Computed values

formula & space group & functional & unit cell volume (Z = 1) [Å³] & volume per atom [Å³] \\
\hline
Rb$_4$Ti$_2$NH$_2$OF$_{15}$ & P1 & DFT (r2SCAN) & 377.2 & 15.09 \\